First-principles data

Pt4YCa2Ge3 (space group P-4m2) by r²SCAN => energy above hull 109 meV/atom, cohesive energy 5.19 eV/atom, states at Fermi level 0.45 per eV per atom, unenhanced Sommerfeld coefficient 10.5 mJ/(mol K²), density 9.62 g/cm³, formation energy with spin-orbit coupling -0.902 eV/atom